Q: What does r²SCAN give for ReOs3Ir3 (010) (Pbcm)?
A: The work function is 5.25 eV.

Task: estimate the r²SCAN result for Zr3Pt4 (14-50) (R-3) (Pt termination above Zr).
Answer: work function 4.06 eV

Task: estimate the HSE result for the (11-20) surface of Ti4AuAsN2 (P-6m2) (4.6 Å film).
Answer: work function 3.75 eV

Task: estimate the r²SCAN result for the (111) surface of Co2CrGa (Fm-3m) (ending in Co over Ga).
Answer: work function 3.63 eV

Task: estimate the r²SCAN result for YSi3 (001) (I4/mmm) (a half-occupied layer of Y termination above Y).
Answer: work function 2.72 eV

Q: What does r²SCAN give for YAg2Zn3 (0001) (P6/mmm) (3 Zn termination above YAg2)?
A: The work function is 4.68 eV.

Task: estimate the r²SCAN result for the (001) surface of Sc3Mo4 (I4/mmm).
Answer: work function 3.01 eV

Q: What does r²SCAN give for Y2Rh3Ge (10-11) (R-3m) (a half-occupied layer of Y termination above Rh)?
A: The work function is 3.64 eV.